DFT results

Task: estimate the GGA-PBEsol result for Rh2AgCu3 in P4/mmm, no. 123.
Answer: intraband plasma energy for polarisation parallel to the c axis 4.341 eV, orientationally averaged ρλ figure of merit 7.283 10⁻¹⁶ Ω m², basal-plane ρλ 5.858 10⁻¹⁶ Ω m², ρλ figure of merit for c-axis transport 14.18 10⁻¹⁶ Ω m², ν (Hill average) 0.365 and polycrystalline longitudinal sound velocity 4.924 km s⁻¹

Q: What does GGA-PBEsol give for Zr5Zn in P4/mmm, no. 123 (remark: doubtful)?
A: The intraband plasma energy for polarisation parallel to the c axis is 2.891 eV.